HgPt2I6 (space group Pc); r2SCAN+rVV10; ρ 6.89 g/cc; atomisation energy per atom 2.59 eV/atom
Bi2O(SO4)2 (space group C2); PBE; ρ 4.71 g/cc; energy above the convex hull of competing phases 73 meV atom⁻¹; atomisation energy per atom 4.30 eV/atom
NiTeO4 (space group P2_1/c); r2SCAN+U; ρ 6.29 g/cc; energy above the convex hull of competing phases -55 meV atom⁻¹
NaAlSnS4 (space group I-4); r2SCAN; ρ 2.74 g/cc
Li2IrCuZn2 (space group P-3m1); r2SCAN; ρ 8.48 g/cc; atomisation energy per atom 3.10 eV/atom; total density of states (TDOS) at EF 0.29 per eV per atom
Yb2Al3Sn3 (space group Immm); r2SCAN; ρ 7.42 g/cc; energy above the convex hull of competing phases 62 meV atom⁻¹; atomisation energy per atom 3.42 eV/atom; total density of states (TDOS) at EF 0.42 per eV per atom
TiW2 (space group I4/mmm); PBEsol; ρ 14.74 g/cc; ⟨dNN⟩ 2.698 Å; unit cell dimension a 3.140 Å; c 9.497 Å; mean distance d_avg of the 8 nearest atoms from the Ti site 2.756 Å
tin(II) bromide (SnBr2) (space group Pnnm); r2SCAN+rVV10; ρ 4.47 g/cc; atomisation energy per atom 2.92 eV/atom [experiment: SnBr2 (Pnma): density = 4.923 g/cm³, cohesive energy = 2.71 eV per atom (heats of formation)]